First-principles data

Formula, Symmetry, Case, Method, Result
As1 In1 S3, No. 36, electron carriers, HSE06 + spin-orbit coupling, S at carrier concentration 1e+18 cm⁻³ and T = 600 K -542 μV/K; S at carrier concentration 1e+19 cm⁻³ and T = 600 K -346 μV/K; S at carrier concentration 1e+20 cm⁻³ and T = 600 K -167 μV/K; S at carrier concentration 1e+21 cm⁻³ and T = 600 K -65 μV/K
α'-strontium orthosilicate, No. 62, electron carriers, HSE06 + spin-orbit coupling, S at carrier concentration 1e+18 cm⁻³ and T = 600 K -476 μV/K; S at carrier concentration 1e+19 cm⁻³ and T = 600 K -281 μV/K; S at carrier concentration 1e+20 cm⁻³ and T = 600 K -111 μV/K
alpha-lithium aluminum hexahydride, -, holes, r2SCAN + spin-orbit coupling, S at carrier concentration 1e+18 cm⁻³ and T = 600 K 748 μV/K; S at carrier concentration 1e+19 cm⁻³ and T = 600 K 550 μV/K; S at carrier concentration 1e+20 cm⁻³ and T = 600 K 352 μV/K; S at carrier concentration 1e+21 cm⁻³ and T = 600 K 162 μV/K
ordered PbZr0.75Ti0.25O3, No. 107, electron carriers, r2SCAN + spin-orbit coupling, S at carrier concentration 1e+18 cm⁻³ and T = 600 K -456 μV/K; S at carrier concentration 1e+19 cm⁻³ and T = 600 K -262 μV/K; S at carrier concentration 1e+20 cm⁻³ and T = 600 K -99 μV/K